Calculated properties

compound & symmetry & theory & remark & result \\
\hline
Rb2NpO2Cl4 & C2/m & r2SCAN+U & - & formation energy relative to the convex hull 0.0 meV per atom; theoretical density 4.01 g/cm3 \\
rhombohedral Na$_{4}$U$_{3}$RuN$_{8}$ & R-3m, rhombohedral & r²SCAN & - & formation energy relative to the convex hull 49 meV per atom; E$_{coh}$ 5.01 eV/atom; theoretical density 7.69 g/cm3; DFT+SOC formation energy -0.978 eV/atom \\
cuspidine-type Nd$_{4}$Ga$_{2}$O$_{9}$ & - & r²SCAN & 4f levels left out & formation energy relative to the convex hull 14 meV per atom; theoretical density 6.10 g/cm3 \\
hexagonal KUO$_{2}$(CO$_{3}$) & P6$_{3}$/mmc, hexagonal & r2SCAN+U & - & formation energy relative to the convex hull 7 meV per atom; theoretical density 5.30 g/cm3 \\
monoclinic K$_{3}$Tb$_{2}$YO$_{6}$ & C2/m, monoclinic & r²SCAN & 4f levels left out & formation energy relative to the convex hull 0.0 meV per atom; theoretical density 5.31 g/cm3 \\
orthorhombic Cs$_{2}$NaBi & Cmcm, orthorhombic & r2SCAN+rVV10 & - & formation energy relative to the convex hull 14 meV per atom; E$_{coh}$ 1.82 eV/atom; theoretical density 4.21 g/cm3; DFT+SOC formation energy -0.515 eV/atom \\
monoclinic BaAlCl$_{5}$ & C2/c, monoclinic & r2SCAN+rVV10 & - & formation energy relative to the convex hull 119 meV per atom; E$_{coh}$ 4.04 eV/atom; theoretical density 2.32 g/cm3 \\
triclinic PbMgGe$_{2}$Cl$_{8}$ & P-1, triclinic & r2SCAN+rVV10 & - & formation energy relative to the convex hull 65 meV per atom; E$_{coh}$ 3.30 eV/atom; theoretical density 3.44 g/cm3; DFT+SOC formation energy -1.312 eV/atom \\